Computed values

crystal	space group	case	method	remark	result
Pd6InSb	P-6m2	neutral Sb-on-Pd antisite (site 2 of 2), 24-atom cell	OFR2	-	DOS within ~0.4 eV of EF 0.467 states/eV per atom
orthorhombic HfTiRh6In4	Amm2, orthorhombic	-	EV93	-	DOS within ~0.4 eV of EF 0.491 states/eV per atom
monoclinic Sc3Cu7Zn2	C2/m, monoclinic	neutral V_{Cu} (7-fold site), 36-atom supercell	PBEsol	-	DOS within ~0.4 eV of EF 0.688 states/eV per atom
tetragonal Ru6NiCu2Al5	P4mm, tetragonal	-	HSE06	-	DOS within ~0.4 eV of EF 0.691 states/eV per atom
tetragonal MgLa2Pd3As4	P-4m2, tetragonal	-	HSE06	-	DOS within ~0.4 eV of EF 0.274 states/eV per atom
orthorhombic carbon ditelluride (CTe2)	Ibam, orthorhombic	at 6 GPa	HISS	-	DOS within ~0.4 eV of EF 0.283 states/eV per atom
In2CuGa3O6	C2/m	+3% biaxial strain in the (001) plane	N12	-	DOS within ~0.4 eV of EF 0.210 states/eV per atom
trigonal Ba3RuFe2S9	P-3m1, trigonal	-	r2SCAN	-	DOS within ~0.4 eV of EF 0.523 states/eV per atom; spin polarization near EF -38.11 %; largest atomic spin magnetic moment 3.250 Bohr magnetons
IrCoGe4	P4/mmm	-	r²SCAN+SOC	-	DOS within ~0.4 eV of EF 0.412 states/eV per atom
tetragonal ScTiCu4Al2	P4/mmm, tetragonal	-	rMS-RPBEl	-	DOS within ~0.4 eV of EF 0.309 states/eV per atom
monoclinic Sc4Si5Ge3	Cm, monoclinic	-	optB88-vdW	-	DOS within ~0.4 eV of EF 0.421 states/eV per atom
tetragonal NpSi3	P4/mmm, tetragonal	-	WC	-	DOS within ~0.4 eV of EF 1.124 states/eV per atom; largest atomic spin magnetic moment 2.331 Bohr magnetons
SrAgO2	P4/mmm	neutral Sr vacancy, 32-atom cell	HSEsol	-	DOS within ~0.4 eV of EF 0.172 states/eV per atom
hexagonal ZrNbW2N4	P-6m2, hexagonal	neutral W_{Nb}, 32-atom supercell	rev-vdW-DF2	-	DOS within ~0.4 eV of EF 0.325 states/eV per atom
tetragonal MnPt7Ge2Bi2	I4/mmm, tetragonal	neutral Mn_{Ge}, 24-atom supercell	WC	-	DOS within ~0.4 eV of EF 0.586 states/eV per atom; spin polarization near EF 13.98 %; net spin magnetization integrated over the cell 12.23 Bohr magnetons; largest atomic spin magnetic moment 4.106 Bohr magnetons
orthorhombic Pd3Ni4Ge4	Imm2, orthorhombic	Al_{Ge} (9-fold site), substituted fraction x = 1/12	HSE06	-	DOS within ~0.4 eV of EF 0.267 states/eV per atom
Cr3Si-type V3Pt	-	-	vdW-DF2	-	DOS within ~0.4 eV of EF 1.397 states/eV per atom
tetragonal TaIr3Al2	P4/mmm, tetragonal	-	AM05	-	DOS within ~0.4 eV of EF 0.294 states/eV per atom
orthorhombic Ca3Zn	Cmcm, orthorhombic	-	optB88-vdW	-	DOS within ~0.4 eV of EF 1.112 states/eV per atom
rhombohedral Mg4Au3Cu	R-3m, rhombohedral	neutral V_{Au} (8-fold site), 32-atom supercell	PBEsol	-	DOS within ~0.4 eV of EF 0.289 states/eV per atom
orthorhombic Sc5Si2Te	Fmmm, orthorhombic	neutral Si_{Te}, 32-atom supercell	HSE06	-	DOS within ~0.4 eV of EF 0.896 states/eV per atom
monoclinic In3Al3N5As	Cm, monoclinic	-	mBEEF	-	DOS within ~0.4 eV of EF 0.074 states/eV per atom
orthorhombic LaTeO	Cmce, orthorhombic	(001) biaxial strain, ε = +1.5%	PBEsol	-	DOS within ~0.4 eV of EF 0.231 states/eV per atom; ΔE vs. the undeformed cell 3.867 meV per atom; avg. in-plane stress (+ = tension) 1.838 GPa
tetragonal SrCa3Zn2	P4mm, tetragonal	neutral V_{Sr}, 24-atom supercell	PBEsol	-	DOS within ~0.4 eV of EF 0.885 states/eV per atom
hexagonal Nb2Mo2AlC3	P6_3/mmc, hexagonal	-	HSE06	-	DOS within ~0.4 eV of EF 0.359 states/eV per atom; arithmetic mean of the Voigt and Reuss shear moduli 130.7 GPa; Hill-averaged Young's modulus 333.6 GPa; elastic stiffness coefficient c11 489.9 GPa; elastic stiffness coefficient c12 149.9 GPa; elastic stiffness coefficient c13 142.3 GPa
Sc6SbS4	P21/m	Bi substituting for Sb, 1 in 4	PBEsol	-	DOS within ~0.4 eV of EF 0.594 states/eV per atom
Ca2FeO3Br	P4/nmm	-	PBEsol+SOC	not the ground state	DOS within ~0.4 eV of EF 0.364 states/eV per atom; largest atomic spin magnetic moment 3.444 Bohr magnetons; largest absolute orbital contribution to an atom's magnetic moment 0.063 Bohr magnetons
orthorhombic Hf2Ir3Ni3	Pmmm, orthorhombic	-	optPBE-vdW	-	DOS within ~0.4 eV of EF 0.791 states/eV per atom
trigonal La3RhPt2Sn3	P31m, trigonal	-	HISS	-	DOS within ~0.4 eV of EF 0.278 states/eV per atom
monoclinic Mo3WTe8	Pm, monoclinic	-	rev-vdW-DF2	-	DOS within ~0.4 eV of EF 0.329 states/eV per atom
cubic Mn4Ru8SbAs3	Pm-3m, cubic	-1.5% uniaxial deformation along [001]	BEEF-vdW	-	DOS within ~0.4 eV of EF 0.608 states/eV per atom; spin polarization near EF 81.84 %; largest atomic spin magnetic moment 3.496 Bohr magnetons; ΔE vs. the undeformed cell 2.176 meV per atom; uniaxial stress (+ tensile, − compressive) -3.252 GPa
tetragonal hafnium diantimonide (HfSb2)	P4/nmm, tetragonal	Ta_{Hf}, substituted fraction x = 1/8	HSE12s	-	DOS within ~0.4 eV of EF 0.282 states/eV per atom